Crystal  Symmetry  Case  Method  Remark  Result
cubic Gd₃GaO  Pm3̄m, no. 221  -  MACE-MPA-0 (machine-learned potential)  -  shear modulus (Hill average) 41.89 GPa; Young's modulus (Hill average) 108.5 GPa; elastic constant C11 154.5 GPa; elastic constant C12 55.23 GPa; elastic constant C44 37.39 GPa; Poisson's ratio (Hill average) 0.295
triclinic NaZn₂AlSe₄  P1, no. 1  -  PET-OMAD-S (machine-learned potential)  -  shear modulus (Hill average) 13.59 GPa; Young's modulus (Hill average) 36.74 GPa; highest zone-centre vibration of the computed cell 397.4 cm⁻¹; energy relative to the I-42m order 22.50 meV/atom; Poisson's ratio (Hill average) 0.351; longitudinal speed of sound in a polycrystal 3.736 km/s
Be3Mn4Si3O12S  P-43n  -  DFT (PBEsol)  not the ground state  shear modulus (Hill average) 43.56 GPa; Young's modulus (Hill average) 116.9 GPa; elastic constant C11 170.0 GPa; elastic constant C12 100.0 GPa; elastic constant C44 50.42 GPa; largest spin moment on one atom 4.137 μB
trigonal Ti₃Ta₂NbC₆  P3̄m1, no. 164  -  PET-OMAD-S (machine-learned potential)  -  shear modulus (Hill average) 159.7 GPa; Young's modulus (Hill average) 396.9 GPa; elastic constant C11 464.4 GPa; elastic constant C12 138.6 GPa; elastic constant C13 170.8 GPa; elastic constant C33 427.3 GPa
rhombohedral ordered Al₀.₅In₀.₅Se  R3m, no. 160  -  PET-OMAD-S (machine-learned potential)  -  shear modulus (Hill average) 25.12 GPa; Young's modulus (Hill average) 64.45 GPa; elastic constant C11 85.45 GPa; elastic constant C12 34.42 GPa; elastic constant C13 28.38 GPa; elastic constant C33 91.74 GPa
tetragonal YMnRuGe₂  I4̄m2, no. 119  -  MACE-MPA-0 (machine-learned potential)  -  shear modulus (Hill average) 53.33 GPa; Young's modulus (Hill average) 139.8 GPa; elastic constant C11 166.1 GPa; elastic constant C12 91.02 GPa; elastic constant C13 101.4 GPa; elastic constant C33 197.7 GPa
monoclinic ordered Ga₂Se₀.₅S₂.₅  Cm, no. 8  -  MACE-MPA-0+D3(BJ) (machine-learned potential)  -  shear modulus (Hill average) 17.00 GPa; Young's modulus (Hill average) 44.88 GPa; highest zone-centre vibration of the computed cell 363.6 cm⁻¹; energy of mixing from Ga2S3 and Ga2Se3 in the Cmc21 structure 6.666 meV/atom; Poisson's ratio (Hill average) 0.320
Na2Mg2SbAs  P4mm  1 + 1 superlattice  hybrid DFT (HSE06)  -  shear modulus (Hill average) 19.44 GPa; Young's modulus (Hill average) 48.69 GPa; highest zone-centre vibration of the computed cell 299.5 cm⁻¹; Poisson's ratio (Hill average) 0.252; longitudinal speed of sound in a polycrystal 4.271 km/s; transverse speed of sound in a polycrystal 2.459 km/s
orthorhombic Mg₃Y₂LuIr₂Au  Amm2, no. 38  -  PET-MAD-S 1.6 (machine-learned potential)  -  shear modulus (Hill average) 33.68 GPa; Young's modulus (Hill average) 89.71 GPa; highest zone-centre vibration of the computed cell 306.3 cm⁻¹; energy of mixing from Mg3Y3Ir2Au and Mg3Lu3Ir2Au in the P-62m structure -2.088 meV/atom; Poisson's ratio (Hill average) 0.332; longitudinal speed of sound in a polycrystal 3.853 km/s
rhombohedral Sn₂Si₅  R3m, no. 160  -  PET-OMat-S (machine-learned potential)  -  shear modulus (Hill average) 40.74 GPa; Young's modulus (Hill average) 101.0 GPa; elastic constant C11 123.1 GPa; elastic constant C12 36.90 GPa; elastic constant C13 31.54 GPa; elastic constant C33 134.9 GPa
MgGa2Se4  I-4  -  DFT (PBEsol)  -  shear modulus (Hill average) 19.11 GPa; Young's modulus (Hill average) 48.63 GPa; elastic constant C11 50.96 GPa; elastic constant C12 22.06 GPa; elastic constant C13 31.03 GPa; elastic constant C33 52.13 GPa
tetragonal Zr₂Pd₂InAs  I4̄2d, no. 122  -  DFT (PBEsol)  -  shear modulus (Hill average) 53.56 GPa; Young's modulus (Hill average) 141.7 GPa; elastic constant C11 191.1 GPa; elastic constant C12 101.9 GPa; elastic constant C13 106.9 GPa
TiNbTa4C6  C2/m  -  PET-OMAD-S (machine-learned potential)  -  shear modulus (Hill average) 157.1 GPa; Young's modulus (Hill average) 398.9 GPa; highest zone-centre vibration of the computed cell 708.4 cm⁻¹; energy of mixing from TiTa2C3 and NbTa2C3 in the Immm structure -2.466 meV/atom; Poisson's ratio (Hill average) 0.270; longitudinal speed of sound in a polycrystal 6.439 km/s
tetragonal NiFe₂ZnN  P4/mmm, no. 123  -  MACE-MPA-0 (machine-learned potential)  -  shear modulus (Hill average) 70.98 GPa; Young's modulus (Hill average) 185.3 GPa; elastic constant C11 255.2 GPa; elastic constant C12 116.3 GPa; elastic constant C13 108.0 GPa; elastic constant C33 252.2 GPa
CaMg5Ag2  Immm  -  PET-OMat-S (machine-learned potential)  -  shear modulus (Hill average) 17.30 GPa; Young's modulus (Hill average) 44.94 GPa; Poisson's ratio (Hill average) 0.299; longitudinal speed of sound in a polycrystal 4.232 km/s; transverse speed of sound in a polycrystal 2.268 km/s; elastic Debye temperature 264.1 K
orthorhombic EuZnAl₃  F222, no. 22  -  PET-OMat-S (machine-learned potential)  -  shear modulus (Hill average) 35.23 GPa; Young's modulus (Hill average) 88.07 GPa; Poisson's ratio (Hill average) 0.250; longitudinal speed of sound in a polycrystal 4.705 km/s; transverse speed of sound in a polycrystal 2.717 km/s; elastic Debye temperature 326.8 K
CaBi2O6  P-31m  -  DFT (PBEsol)  -  shear modulus (Hill average) 40.39 GPa; Young's modulus (Hill average) 104.9 GPa; elastic constant C11 188.0 GPa; elastic constant C12 98.44 GPa; elastic constant C13 52.63 GPa; elastic constant C33 85.75 GPa
rhombohedral BaPd₂Zn  R3̄m, no. 166  -  SevenNet-l3i5 (machine-learned potential)  -  shear modulus (Hill average) 17.65 GPa; Young's modulus (Hill average) 46.97 GPa; elastic constant C11 83.33 GPa; elastic constant C12 30.47 GPa; elastic constant C13 27.51 GPa; elastic constant C33 78.72 GPa
monoclinic Ag₄ScGaB₂S₈  C2, no. 5  -  MACE-MPA-0 (machine-learned potential)  -  shear modulus (Hill average) 17.50 GPa; Young's modulus (Hill average) 48.24 GPa; Poisson's ratio (Hill average) 0.378; longitudinal speed of sound in a polycrystal 4.553 km/s; transverse speed of sound in a polycrystal 2.016 km/s; elastic Debye temperature 250.1 K